Task: estimate the r2SCAN meta-GGA result for Na4Pa3NbN8 in R-3m.
Answer: volume per atom 14.6 Å^3/atom